Calculated properties

1. brownmillerite barium indate: Boltzmann equation in r²SCAN ratio of coherence conductivity κc to total lattice thermal conductivity κL at 300 K (BTE with the r2SCAN functional) 13.32 %, lattice thermal conductivity anisotropy κ_max/κ_min at 300 K (r2SCAN) 1.12, κ_lat along the lowest-conductivity axis (T = 300 K, r²SCAN) 2.64 W/mK, mean fractional phonon linewidth ⟨Γ/ω⟩ at T = 300 K from r²SCAN 3.3 %, average lattice thermal conductivity at 300 K from the Boltzmann transport equation with r2SCAN 2.78 W/mK
2. 2H-copper aluminum oxide in #194: Boltzmann equation in r²SCAN ratio of coherence conductivity κc to total lattice thermal conductivity κL at 300 K (BTE with the r2SCAN functional) 0.35 %, max-to-min anisotropy ratio of the phonon thermal conductivity at 300 K from r²SCAN BTE calculations 1.41, worst-direction phonon thermal conductivity kph at 300 K (Boltzmann transport, r2SCAN) 56.22 W/mK, average phonon linewidth-to-frequency ratio at 300 K from the Boltzmann transport equation with r2SCAN 1.70 %, average lattice thermal conductivity at 300 K from the Boltzmann transport equation with r2SCAN 63.85 W/mK, mean phonon thermal conductivity κph at 300 K and 20 nm grain size calculated with the r2SCAN functional 16.3 W/mK; vs measured: CuAlO2 (delafossite, R-3m): thermal conductivity 3.5 W/(m K) (298 K)